{"formula": "Au2SbAsTe2", "sg": "P21", "xc": "r2SCAN+rVV10", "density [g/cm³]": 8.58, "energy above competing phases [meV/atom]": 43, "cohesive energy [eV/atom]": 3.13}